DFT results

As1 Ba1 Bi1 Ca2 (P4mm), free holes; r2SCAN with spin–orbit coupling; peak thermoelectric power factor per relaxation time at 300 K: 7.4 ×10¹⁰ W/(m K² s); peak thermoelectric power factor per relaxation time at 600 K: 15 ×10¹⁰ W/(m K² s); peak thermoelectric power factor per relaxation time at 900 K: 16 ×10¹⁰ W/(m K² s)
C54-TiSi₂(010)/Si(001) interface with S substituted for Si, areal density 1.35 × 10¹⁴ cm⁻²; DFT-r2SCAN (remark: the contact is strongly strained; an idealized interface; this method failed its lab check); solute segregation energy ΔE_seg referenced to a bulk-like site in Si: -2.59 eV; segregation energy E_seg referenced to C54-TiSi₂ bulk (negative = favors interface): -0.79 eV; solution energy difference of the dopant, C54-TiSi₂ minus Si: -1.80 eV
orthorhombic GdScO₃, using the r²SCAN-relaxed structure; PBEsol-1/2; calculated band gap: 4.8 eV
Ba2IrO3 (Immm), (100) surface, 7.7 Å film; DFT-r2SCAN; electron work function: 3.0 eV
Fe2Mo2O7(SeO3)2·H2O (C2/c); r2SCAN+U; G-modulus: 28.5 GPa; modulus of elasticity in tension: 71.7 GPa; transverse contraction ratio: 0.26; density: 4.19 g/cm^3; incompressibility K: 44.4 GPa; A_U: 1.6 [observed: density 4.223 g/cm³ (calculated from cell, X-ray diffraction)]
Pd2InGa2 (P-3m1); DFT-r2SCAN; imaginary part of the dielectric constant due to interband transitions at 3 eV: 14; imaginary part of the dielectric constant due to interband transitions at 5 eV: 7.6
Bi1 Sb1 Te6 Y2 (Pm); SevenNet-0 (machine-learned potential); mean atomic volume: 33 Å^3/atom
EuHBr (P4/nmm); r2SCAN and HSE06; low-frequency dielectric constant: 9
Li3Tl (Fm-3m), at 4.5 GPa; DFT-r2SCAN; lowest Γ-point phonon frequency excluding acoustic modes (imaginary reported as negative): 224.4 cm-1
Hf7 O16 Zr1 (I-4m2), free holes; r2SCAN with spin–orbit coupling; peak thermoelectric power factor per relaxation time at 300 K: 49 ×10¹⁰ W/(m K² s); peak thermoelectric power factor per relaxation time at 600 K: 77 ×10¹⁰ W/(m K² s); peak thermoelectric power factor per relaxation time at 900 K: 88 ×10¹⁰ W/(m K² s)
double perovskite La₂FeCrO₆ (P2₁/c), for T = 600 K; r2SCAN+U; frequency ω at which the normalized cumulative κ_L reaches 50%: 55 cm-1; frequency ω at which the normalized cumulative κ_L reaches 90%: 236 cm-1
cubic ZnSe₂ (100)/wurtz-stannite Cu₂MgSiS₄ (110); r2SCAN+rVV10; interfacial work of separation: 0.370 J m⁻²; shortest nearest-neighbour distance across the interface: 2.62 angstrom; interface dipole: -0.496 eV
F1 La1 Se1 (P6₃/mmc), vacant F site, optimal growth conditions for forming the defect; r2SCAN with HSE06 band edges; E_form (E_F at midgap): -0.92 eV
F4 La2 Te1 (R-3m), for T = 300 K; DFT-r2SCAN; median phonon MFP for thermal transport: 14 nm; median velocity of the phonons responsible for heat conduction: 2.3 km s⁻¹; median τ_ph (heat carriers): 6.0 ps
B2 Ce1 Ru2 (Fddd); DFT-r2SCAN; real part of the relative permittivity at 633 nm: 6.3; imaginary relative permittivity (2nk) at 633 nm: 24
At1 Cr1 S1 (Pmmn); r2SCAN+rVV10; magnetic moment: 1.0 μ_B/atom